Calculated properties

We ran r²SCAN on monoclinic ZrCu₂Al₄ (P2₁/m, monoclinic) and found that its EFG Vzz (Zr) is 5.01 ×10²¹ V/m², its asymmetry parameter of the electric field gradient at Zr is 0.52, its magnitude of CQ(Zr) is 21.3 MHz and its highest-frequency Zr NQR line is 6.11 MHz.
We ran r2SCAN+rVV10 on monoclinic Sr₄AsSe₂I (P2/m, monoclinic) and found that its heat of formation is -1.99 eV/atom.
When the Pr vacancy in orthorhombic praseodymium indate (Pnma, orthorhombic) is calculated with HSE (remark: 4f levels left out), the (3-/-) level relative to the valence band maximum is 1.39 eV and the (3-/-) level's depth below the conduction band minimum is 2.82 eV.
When CaYBi (I4/mmm) is calculated with r2SCAN+rVV10, the G is 26.9 GPa, the E is 66.6 GPa, the Poisson's ratio ν is 0.24, the ρ is 5.90 g/cm³, the bulk modulus of elasticity is 41.9 GPa and the universal elastic anisotropy (AU) is 0.17.
We ran r²SCAN on BaPdPt (Imma) and found that its EFG Vzz (Ba) is 1.36 ×10²¹ V/m², its asymmetry parameter of the electric field gradient at Ba is 0.89, its magnitude of CQ(Ba) is 7.75 MHz, its highest-frequency Ba NQR line is 4.36 MHz, its EFG Vzz (Pd) is -14.3 ×10²¹ V/m² and its asymmetry parameter of the electric field gradient at Pd is 0.01.
When rhombohedral BaRu(BO₃)₂ (R3̄, rhombohedral) is calculated with r²SCAN, the EFG Vzz (Ba) is -4.67 ×10²¹ V/m², the asymmetry parameter of the electric field gradient at Ba is 0.00, the magnitude of CQ(Ba) is 26.6 MHz, the highest-frequency Ba NQR line is 13.3 MHz, the EFG Vzz (Ru) is -21.0 ×10²¹ V/m² and the asymmetry parameter of the electric field gradient at Ru is 0.00.
When BaIn (R-3m) is calculated with r2SCAN+rVV10, the sliding barrier ΔE_slide is 2.27 meV/Å² and the interlayer sliding barrier (at the harder gap if there are two) is 2.27 meV/Å².
We ran r²SCAN on LuZnGaO4 (R3m) and found that its heat of formation is -2.58 eV/atom.
When R-3m MgCN2(01-12) on P63mc ZnO(10-10) is calculated with r2SCAN+rVV10 with HSE06 band edges, the VBM of the film relative to the substrate is 0.492 eV and the CBM of the film relative to the substrate is 3.00 eV.
We ran r²SCAN on rhombohedral MgIn₂HfO₆ (R3, rhombohedral) (remark: signs depend on the cell's orientation) and found that its d11 is -1.4 pC/N, its d14 is 4.0 pC/N, its d15 is -4.3 pC/N, its d22 is -0.3 pC/N, its d31 is 0.6 pC/N and its d33 is -3.9 pC/N.
When tetragonal Cs₃AgF₅ (P4/mbm, tetragonal) is calculated with HSE, the calculated minimum vertical gap between the valence and conduction bands is 3.22 eV.
When H at an interstitial site in monoclinic potassium tetrathionate (Cc, monoclinic) is calculated with r2SCAN with HSE06 band edges, the 300 K emission peak width (FWHM) for capture of a VBM hole by the -1 charge state is 0.56 eV.
We ran r2SCAN+U on Pb4Cu(SO4)2(OH)6 (P-1) and found that its EFG Vzz (Cu) is -14.2 ×10²¹ V/m², its asymmetry parameter of the electric field gradient at Cu is 0.01, its magnitude of CQ(Cu) is 75.4 MHz, its highest-frequency Cu NQR line is 37.7 MHz, its EFG Vzz (S) is -0.71 ×10²¹ V/m² and its asymmetry parameter of the electric field gradient at S is 0.85.
We ran r2SCAN+rVV10 on C11H9ClN2 (P-1) and found that its heat of formation is -0.03 eV/atom.
When holes in B1 scandium arsenide is calculated with HSE06 with spin–orbit coupling, the maximum power factor per unit relaxation time (PF/τ) at 300 K is 0.0021 ×10¹⁰ W/(m K² s), the maximum power factor per unit relaxation time (PF/τ) at 600 K is 0.067 ×10¹⁰ W/(m K² s) and the maximum power factor per unit relaxation time (PF/τ) at 900 K is 0.34 ×10¹⁰ W/(m K² s).
We ran r²SCAN on AgNbO3 (Pmc21) and found that its energy above the lowest-energy combination of other phases is 15 meV/atom.